Calculated properties

When CsCaP3O9 (Pnma) is calculated with r²SCAN, the vibrational entropy at 50 K is 38 J/(mol K), the vibrational entropy at 100 K is 98 J/(mol K), the vibrational entropy at 200 K is 199 J/(mol K), the vibrational entropy at 298 K is 281 J/(mol K), the vibrational entropy at 600 K is 468 J/(mol K) and the vibrational entropy at 1000 K is 629 J/(mol K).

When Co2Ti3N3 (#139) (double counting: fixed, bands: r2scan, kelvin: 600) is calculated with r2SCAN+DMFT at 600 K with a fixed double counting, the proportion of states on the magnetic ions at the poorer edge of the DMFT band gap, defined as 0 if the gap is absent or set by a broad band is 0.00 % and the electronic heat capacity coefficient by DMFT is 118.4 mJ/(mol K²).